Computed values

With r²SCAN, we obtain for CoIrAl₂ intermetallic in No. 225 a spin polarization of the current (negative for minority spin) of 0.00 %, a minimum plasma energy ħω_p over all directions of 4.42 eV, a maximum plasma frequency over all directions of 4.42 eV, a ρ × λ of 17.2 10⁻¹⁶ Ω m², a ρλ along the best axis of 17.2 10⁻¹⁶ Ω m² and a resistivity × electron MFP, worst axis of 17.2 10⁻¹⁶ Ω m².